First-principles data

We ran r2SCAN+D3(BJ) on ZrSn₂S₂Te₂Se₂ [C2/m] (remark: doubtful: it includes the strain energy of another functional's geometry) and found that its E_f is -0.67 eV atom⁻¹. When the 151Eu Mössbauer spectrum of hcp Eu [P63/mmc] is calculated with r²SCAN, the isomeric shift of Eu referred to EuF₃ is -6.0 mm/s, the Mössbauer quadrupole coupling of europium is 2.36 mm/s, the electric field gradient Vzz at Eu is 1.88 ×10²¹ V/m² and the ηQ(Eu) is 0.00. When BaFe2(P2O7)2 [C2/c] is calculated with r2SCAN+U, the average vibrational frequency of the barium atoms is 82 cm-1, the average vibrational frequency of the iron atoms is 250 cm-1, the average vibrational frequency of the phosphorus atoms is 643 cm-1 and the average vibrational frequency of the oxygen atoms is 516 cm-1. When RaMgGe [P4/nmm] is calculated with r²SCAN, the solar absorptance of an opaque sample is 54 %, the T_lum (film thickness 10 nm) is 22 %, the spectral width of the indefinite-permittivity range is 0.00 eV and the absorptive part ε2 of the interband dielectric function averaged from 800 to 2500 nm is 5.4.